BaAl2TeO6 in C2/c, monoclinic, evaluated at temperature T = 300 K / DFT-r2SCAN / lattice thermal conductivity (a): 3.9 W/(m K) / lattice thermal conductivity (b): 2.9 W/(m K) / lattice thermal conductivity (c): 4.0 W/(m K)
CsMnOsO6 in P-31m, trigonal / DFT-PBEsol / magnetic moment: 0.19 μB/atom
KTl2OsBr8 in P2/m, monoclinic / r²SCAN+rVV10 / mean spins with what they induce (Os): 2.5 μB
Ba3SrPd4Te4 in C2, +0.75% biaxial strain in the (010) plane / DFT (LDA) / calculated band gap: 0.23 eV
amorphous O0.6364Zr0.1818Al0.1818, lead atom occupying an aluminum site, site-averaged / DFT-HSE06 (remark: this method missed its lab check; a learned potential made the glass) / vertical level above valence band (charge -1 to 0): 0.62 eV / vertical level below conduction band (charge -1 to 0): 4.65 eV
t-AlF3, chlorine atom occupying a fluorine lattice site, Wyckoff position 8j (0.12, 0.12, 0.09), chemical potential limit giving the lowest defect formation energy / r²SCAN with HSE06 band edges / formation energy with Fermi level at valence band top (charge +2): -1.78 eV / formation energy with Fermi level at valence band top (charge +1): -1.57 eV
Fr2LiMn3F12 in R-3, rhombohedral / r²SCAN+U / sizes of spin moments (with spin-orbit coupling, Mn): 3.27 μB / net spin moment (with spin-orbit coupling): 12.00 μB per formula unit
BaTiP2O8 in P-3m1, trigonal / DFT-PBEsol (remark: doubtful) / hole mass (harmonic mean over directions): 2.894 m_e
SrWO4 in P4/nbm, tetragonal, oxygen-site vacancy / r²SCAN with HSE06 band edges / emission width at 300 K (hole capture at charge +1): 0.72 eV
KTlRuO4 in P-1 / r²SCAN+rVV10 / electrons per atom (filled shells, Ru 4d): 5.5 / band centre from the valence band top (filled shells, Ru 4d): -5.28 eV / electrons per atom (filled shells, O 2p): 4.8 / band centre from the valence band top (filled shells, O 2p): -3.55 eV
CdSr2O3 in C2/m / MACE-MPA-0 (machine-learned potential) / volume: 16.1 Å³/atom
CuCo2FeCr8S16 in R3m, rhombohedral / DFT-r2SCAN / electron mass (in the ab plane): 3.8 m_e / electron mass (along c): 2.0 m_e
GeSiON2 in P21 / DFT-r2SCAN / mean phonon frequency (Ge): 298 cm-1 / mean phonon frequency (Si): 557 cm-1 / mean phonon frequency (O): 493 cm-1 / mean phonon frequency (N): 666 cm-1
MgIn2S4 in Imma / MS2 (remark: in the model cell's axes, which needn't be the real crystal's) / elastic constant C11: 126 GPa / elastic constant C12: 38.0 GPa / elastic constant C13: 64.5 GPa / elastic constant C33: 95.1 GPa / elastic constant C44: 41.0 GPa / elastic constant C66: 15.5 GPa
Zn8S3Te5 in Pm, neutral Zn vacancy (site 7 of 8), 32-atom cell, from the pure elements / MACE-MPA-0+D3(BJ) (machine-learned potential) / formation energy: 2.05 eV
Na2SnZrS4 in P2/m, monoclinic / WC / calculated band gap: 0.00 eV